intermetallic CaNpIr3In (P-3m1) | r²SCAN | cell volume V (Z = 2): 231.1 Å³